Computed values

DFT (PBEsol) run on Y2Mn3RuSi4 (space group C222) (remark: doubtful: it relaxed to a cell whose proportions differ from the given one's by over 8%) finished: YMn2Si2–YRu2Si2 mixing energy (I4/mmm endmembers as reference) = 18.15 meV atom⁻¹, Poisson's ratio νH in the Hill approximation = 0.284, speed of sound (longitudinal, polycrystalline) = 6.465 km/s, polycrystalline transverse sound velocity = 3.553 km/s, θD from the mean sound velocity = 473.4 K
r2SCAN meta-GGA run on RuO(PO4) (space group C2/c), for T = 300 K finished: cutoff frequency for 50% of the phonon heat transport = 74 cm-1, cutoff frequency for 90% of the phonon heat transport = 319 cm-1
r2SCAN meta-GGA run on Ru2O5 (space group C2/c) finished: number of electrons in occupied 4d states per Ru atom = 5.6, occupied Ru 4d band center relative to the Fermi level = -4.49 eV, number of electrons in occupied 2p states per O atom = 4.7, occupied O 2p band center relative to the Fermi level = -4.20 eV
r2SCAN meta-GGA run on Ba3OsO7 (space group P4/mbm) finished: electron band mass = 2.10 m_e
HSE06+BSE run on BaNbNO2 (space group P4mm) finished: index of refraction at 589 nm (excitons included) = 2.423
PET-OMAD-S (machine-learned potential) run on CaAuAs (space group I41md) finished: average volume per atom = 23 Å³ per atom
DFT (PBEsol) run on Y3Pd3CdPb2 (space group Amm2), on the lattice of Y3Pd3Zn2Cd finished: DOS within ~0.2 eV of EF = 0.624 states/eV per atom
r2SCAN+SOC run on Y5ScN6 (space group C2/m) (remark: The undoped crystal's own electrons and holes change the coefficient by 10 μV/K or more up to 10¹⁸ per cm³ at 600 K and up to 10¹⁹ at 900 K, and the second set's often at heavier doping and lower temperature too. Those values, of which some even have their sign reversed, hang on the gap, and on giving electrons and holes the same relaxation time. r2SCAN usually makes a gap too narrow. HSE06 gives these bands a gap of 1.05 eV) finished: undoped electrical conductivity over relaxation time along the best-conducting direction at 300 K = 0.00011 ×10¹⁸ per Ω m s, undoped electrical conductivity over relaxation time along the best-conducting direction at 600 K = 0.056 ×10¹⁸ per Ω m s, undoped electrical conductivity over relaxation time along the best-conducting direction at 900 K = 0.58 ×10¹⁸ per Ω m s, undoped electrical conductivity normalised by relaxation time τ (second principal axis, 300 K) = 0.00011 ×10¹⁸ per Ω m s, undoped electrical conductivity normalised by relaxation time τ (second principal axis, 600 K) = 0.055 ×10¹⁸ per Ω m s, undoped electrical conductivity normalised by relaxation time τ (second principal axis, 900 K) = 0.57 ×10¹⁸ per Ω m s
r2SCAN meta-GGA run on CsRh2As2 (space group I4/mmm) finished: Vzz at the As nucleus = -6.48 ×10²¹ V/m², As quadrupolar asymmetry parameter ηQ = 0.00, magnitude of the As quadrupole coupling constant = 48.7 MHz, As NQR frequency ν_NQR (highest line) = 24.4 MHz
r2SCAN meta-GGA run on Ti4MoPd3 (space group P4/mmm) finished: E_form = -0.4 eV per atom
r2SCAN meta-GGA run on Ti (space group P6/mmm), at 300 K finished: third- to second-order force ratio F3/F2 in percent at classical thermal displacements = 13, percent of heat-carrying phonon scattering due to four-phonon processes = 15, percentage contribution of tunneling to thermal conductivity = 1
r2SCAN meta-GGA run on FrBi(SeO4)2 (space group R-3) finished: E_hull = 0.0 meV atom⁻¹, ρ = 5.19 g/cm^3, SOC-corrected formation energy = -1.052 eV per atom
r2SCAN meta-GGA run on CeNpO2Te (space group I4mm) finished: closest Np–O contact distance = 2.35 Å, closest Ce–O contact distance = 2.36 Å, closest Np–Te contact distance = 3.51 Å
r2SCAN+SOC run on V2MoIr (space group Fm-3m), W-for-vanadium substitution, 1 out of 16 finished: energy of substitution = 1.2 eV
DFT-LDA run on C14H16Cu2N8S4 (space group P-1), at 2 GPa finished: largest atomic spin magnetic moment = 0.411 Bohr magnetons
r2SCAN meta-GGA run on HfTa3C4 (space group Pm-3m) finished: B0 = 316 GPa
r2SCAN meta-GGA run on HfTi4Ru (space group C2/m) finished: single-crystal elastic constant C46 = -0.1 GPa
r2SCAN+rVV10 run on Ca2IrB (space group R3m) finished: Re εr at 633 nm wavelength = 0.70, ε″(633 nm) = 7.2
r2SCAN meta-GGA run on Ca2NiPt3Ga4 (space group P-4m2) finished: DOS(EF) (with SOC) = 0.44 per eV per atom
r2SCAN+SOC run on Cu3POSe3 (space group Cm), negative charge carriers (e⁻) (remark: The undoped crystal's own electrons and holes change the coefficient by 10 μV/K or more up to 10¹⁸ per cm³ at 600 K and up to 10¹⁹ at 900 K, and the second set's often at heavier doping and lower temperature too. Those values hang on the gap, and on giving electrons and holes the same relaxation time. r2SCAN usually makes a gap too narrow. HSE06 gives these bands a gap of 1.28 eV) finished: max. power factor/τ (Seebeck magnitude ≥ 100 μV/K, T = 300 K) = 2.4 ×10¹⁰ W/(m K² s), max. power factor/τ (Seebeck magnitude ≥ 100 μV/K, T = 600 K) = 24 ×10¹⁰ W/(m K² s)
r2SCAN meta-GGA run on VPd2Au (space group Pmmm) finished: B0 = 171 GPa
r2SCAN+rVV10 run on Cs5Am2S4ICl8 (space group Immm) finished: closest S–S contact distance = 2.01 Å, closest Am–Cl contact distance = 2.68 Å, closest Cs–Cl contact distance = 3.45 Å, closest Cs–I contact distance = 3.68 Å
r2SCAN+D3(BJ) run on RbK2LaBr6 (space group R3), (0001) in-plane biaxial strain of +1%, no out-of-plane cell relaxation finished: ε∞ (isotropic average) = 2.520, isotropically averaged refractive index n(λ → ∞) = 1.587, linear birefringence (e-ray index minus o-ray index) = -0.004
r2SCAN+SOC run on KIn5Br6 (space group C2/m) finished: spin splitting of the valence band = 0.00 meV, valence-band spin-splitting coefficient α = 0.00 eV Å, spin splitting ΔCB = 0.00 meV, conduction-band spin-splitting coefficient α = 0.00 eV Å